Crystal; Space group; Theory; Remark; Net moment [μB/formula unit]
Ti2Nb2Mo2CoCu; P-4m2; r²SCAN; another spin order may be lower; 1.10
RhCo; Pm-3m; vdW-DF-cx; -; 2.96
Sr3CoO6; C2/m; r2SCAN+rVV10; another spin order may be lower; 3.0
Hf2Zr2CuHg; P4/mmm; r²SCAN; -; 0.00
Sc2CoGa; P4/mmm; HSE; other calculations of this phase find no net moment; 1.18
Ca2Pt2Pb; Fdd2; r²SCAN; -; 0.00
Li2Mn4N3; P21/c; r²SCAN; -; 0.00
Sr2PbO4; Pbam; r²SCAN; -; 0.00
thiospinel MnSc2S4; -; r²SCAN; -; 0.00
CsAgHfSe3; P21/m; r2SCAN+rVV10; -; 0.00
SrRuO3; Imma; DFT-LDA; -; 1.46
SnSiO4; P-421m; r2SCAN+rVV10; -; 0.00
LaHgSn2P2; P-3m1; r²SCAN; -; 0.00
FrYMnSe3; Cmcm; r2SCAN+rVV10; -; 0.00
CoNi; Fd-3m; BLYP; -; 2.23
EuZn2Sn2; P4/nmm; PBEsol+SOC; other calculations of this phase find no net moment; 6.89
Mg17Cd12; I-43m; r²SCAN; -; 0.00
Pb5Hf4ZrO15; R3m; r²SCAN; -; 0.00
petzite Ag3AuTe2; -; r2SCAN+rVV10; -; 0.00
Ba3Sr3Bi2N2; P63/mmc; r2SCAN+rVV10; -; 0.00
cubic CsEuCl3; -; r2SCAN+rVV10; -; 7.0
MnPtS4; P2/m; DFT-LDA; another spin order may be lower; 2.78
MgFeO(AsO4); C2/c; r²SCAN; -; 0.00
CaAg3F6; Cmmm; r²SCAN; the magnetic order is undecided; 0.00
Ca2Co11O22; P-1; r2SCAN+U; -; 0.00
HfTiN2; P4/mmm; r²SCAN; -; 0.00
GaAlP2; I-42d; r²SCAN; -; 0.00
RbBa3Ir6O19; P-3m1; r²SCAN; -; 0.80
TbBiO2Cl2; P4mm; r2SCAN+rVV10; 4f moments left out; 0.00
Cs3Zr4Se8; R3m; GGA-PBEsol; -; 0.00
Ti2Ir2SnS; I-42d; r²SCAN; -; 0.00
Ta2Mn3Ni; P4/mmm; r²SCAN; -; 4.7